Computed values

We ran rMS-RPBEl on Na1 S2 Tm1 (space group R3̄m) (remark: other calculations of this phase find no net moment) and found that its net moment per formula unit is 2.00 μB.
We ran r2SCAN on Pt15 Se16 V1 (space group Fmm2) (remark: the magnetic order is undecided) and found that its net moment per formula unit is 3.00 μB.